Calculated properties

PBE0 gives wurtzite MgTe a unit-cell volume (4 atoms) of 135.2 Å³.
MACE-MPA-0 (machine-learned potential) predicts that NiRh2Ta in I4/mmm has a unit-cell volume (Z = 2) of 113.6 Å³ and a volume per atom of 14.20 Å³.